Computed values

GaCd₈Si in P1 was studied in WC (remark: doubtful: it includes the strain energy of another functional's geometry), where its formation energy per atom equals 0.13 eV/atom.

Within r²SCAN, LuOF (lutetium oxyfluoride) in P2₁/c is found to have a bulk modulus B0 of 143 GPa.

P-type carriers in SnGeTe₂ in R3m was studied in r2SCAN + spin-orbit coupling (remark: The undoped crystal's own electrons and holes change the coefficient by 10 μV/K or more up to 10¹⁹ per cm³ at 300 K, up to 10²⁰ at 600 K and up to 10²⁰ at 900 K, and the second set's often at heavier doping and lower temperature too. Those values, of which some even have their sign reversed, hang on the overlap, and on giving electrons and holes the same relaxation time. r2SCAN can close a real gap. HSE06 gives these bands a gap of 0.05 eV), where its maximum S²σ/τ at room temperature equals 4.0 ×10¹⁰ W/(m K² s), its maximum S²σ/τ at 600 K equals 12 ×10¹⁰ W/(m K² s) and its maximum S²σ/τ at 900 K equals 18 ×10¹⁰ W/(m K² s).

Sc4Pd2AuIn in R-3m was studied in r²SCAN, where its 3d orbital population per Sc atom (occupied states) equals 1.8, its occupied Sc 3d band centre relative to EF equals -2.16 eV, its 4d orbital population per Pd atom (occupied states) equals 9.3, its occupied Pd 4d band centre relative to EF equals -3.40 eV, its 5d orbital population per Au atom (occupied states) equals 9.6 and its occupied Au 5d band centre relative to EF equals -5.53 eV.

Within AM05, Sc₂MgO₄ in Cmce (remark: doubtful: it includes the strain energy of another functional's geometry) is found to have a formation energy per atom of -3.18 eV/atom.

Al₄AsS₃ in I4/mmm was studied in optB86b-vdW (remark: doubtful: it includes the strain energy of another functional's geometry), where its formation energy per atom equals -0.65 eV/atom.

Within r2SCAN and HSE06, PdLaF₆ in P1̄ is found to have a highest infrared-active longitudinal optical mode frequency of 607 cm⁻¹.

Within r²SCAN, In₂HfMg in P4/mmm is found to have a wavelength of the dip in R(λ) of 720 nm and a reflectivity at the dip of 53 %.

Ta₂SnIn₂O₆ in C2/m was studied in r2SCAN+rVV10, where its formation energy per atom equals -2.20 eV/atom.

RhCrTe₄ in P2/m was studied in r2SCAN+rVV10, where its elastic shear modulus equals 16.8 GPa, its tensile modulus equals 45.1 GPa, its Poisson coefficient equals 0.34, its crystallographic density Dx equals 7.36 g/cm³, its bulk modulus of elasticity equals 45.4 GPa and its universal anisotropy index A^U equals 1.7.

VCa₂O₄ in P2₁/c was studied in r2SCAN+U, where its Bader volume averaged over Ca sites equals 11.8 Å3, its Bader volume averaged over V sites equals 8.3 Å3 and its Bader volume averaged over O sites equals 15.1 Å3.

GaMgGd in P6̄2m was studied in r²SCAN, where its bulk modulus B0 equals 62 GPa.

Within r2SCAN on a learned potential's paths, Oᵢ migration in cubic perovskite NbBaO₃ (path: the easiest that leads in all three directions) is found to have a migration energy for three-dimensional diffusion of 1.33 eV.

C8H8BiCl3N4 in P-1 was studied in HSE, where its calculated minimum direct band gap equals 3.68 eV, its calculated SOC-corrected band gap equals 3.64 eV and its calculated minimum direct band gap with spin-orbit coupling equals 3.64 eV.

Within r2SCAN with HSE06 band edges, N on O's site in Mg3ZnO4 in Cm (site 2a at 0.3 0 0.3) is found to have a charge-state transition level (1-/0) referenced to the VBM of 2.53 eV and a charge-state transition level (1-/0) under the CBM of 1.79 eV.

Within PBEsol0, AlInMgO₄ in R3m (under uniaxial strain of +3% in the [0001] direction) is found to have a calculated band gap of 4.82 eV.

Fm-3m NiSi2(111) on Pnma SrCaGe(100) was studied in r2SCAN+rVV10 with HSE06 band edges (remark: this method failed a lab check: a barrier's change between two metals on one substrate), where its electron injection barrier equals 0.64 eV and its hole injection barrier equals 0.22 eV.

Ta3NbCo2 in Fmm2 was studied in r²SCAN, where its hyperbolic bandwidth equals 0.00 eV and its avg. Im ε_inter for λ from 800 to 2500 nm equals 56.

Within r²SCAN, La2Ni3ZnGe4 in P-4m2 is found to have a 5d orbital population per La atom (occupied states) of 2.3, an occupied La 5d band centre relative to EF of -2.81 eV, a 4f orbital population per La atom (occupied states) of 0.2, an occupied La 4f band centre relative to EF of -1.80 eV, a 3d orbital population per Ni atom (occupied states) of 8.9 and an occupied Ni 3d band centre relative to EF of -1.93 eV.

Within HISS, the AlGa₂InO₆ (001) surface in C2/c (slab thickness = 7.8 Å) is found to have a calculated band gap of 3.89 eV.

Within r2SCAN+U, BaMo2O2(P2O7)2 in P21/c is found to have a stiffness matrix element C46 of 9.4 GPa.

Zn₂Rb₅FrO₅ in Cm was studied in r²SCAN, where its nearest-neighbour Zn–O distance equals 1.87 Å, its nearest-neighbour Rb–O distance equals 2.69 Å and its nearest-neighbour Fr–O distance equals 3.07 Å.

Within HSE, TiAl₂BaO₆ in R3 (R3 ordering, 67% unlike pairs) is found to have a formation energy per atom of -3.18 eV/atom.

Within r²SCAN, SrScPt2Ga in I-4m2 is found to have an elastic shear modulus of 28.6 GPa, a tensile modulus of 78.0 GPa, a Poisson coefficient of 0.37, a crystallographic density Dx of 9.26 g/cm³, a bulk modulus of elasticity of 95.8 GPa and a universal anisotropy index A^U of 0.39.

A small hole polaron in ReI₃ (rhenium(III) iodide) in P2₁/m was studied in r2SCAN+rVV10 (remark: no self-trapped carrier was found), where its polaron binding energy equals 0.00 eV.

Mn₉S₈ in Fm3̄m was studied in r²SCAN, where its calculated band gap equals 0.00 eV.

Within r²SCAN, CaNb2O3(PO4)2 in C2/c is found to have a single-axis rms displacement u_rms (Ca, 0 K) of 0.050 Å, a single-axis rms displacement u_rms (Nb, 0 K) of 0.033 Å, a single-axis rms displacement u_rms (P, 0 K) of 0.039 Å and a single-axis rms displacement u_rms (O, 0 K) of 0.060 Å.

Within r2SCAN+U, Ba2VSi2O8 in P4bm is found to have an absolute value of eQV_zz/h at the vanadium nucleus of 13.2 MHz, a position of the highest-frequency peak in the vanadium NQR spectrum of 2.83 MHz, a principal EFG component Vzz at the Si site of 2.96 ×10²¹ V/m² and an asymmetry parameter of the electric field gradient at Si of 0.91.

Within r²SCAN, ZrGe2O6 in P-31m (+6.75% shear strain between [11-20] and [0001]) is found to have an avg. NN distance rNN of 1.893 Å, a shortest center-to-vertex distance in the Zr coordination polyhedron of 2.052 Å and a maximum distance from Zr to its first-shell neighbors of 2.171 Å.

Within r2SCAN+rVV10, Rb8O2Cl3 in C2/m is found to have a volume of 39.1 Å³ per atom.

Within r2SCAN+rVV10, PuPa₂Cs₂Te₆ in C2/m is found to have a magnetization of 0.19 T and an electron spin polarisation at εF of 100 %.

Within r2SCAN, with independent particles, Al₅Mn₃ in P4/mmm is found to have an imaginary part of the film's refractive index at 193 nm of 2.37 and a film n at 193 nm of 1.15.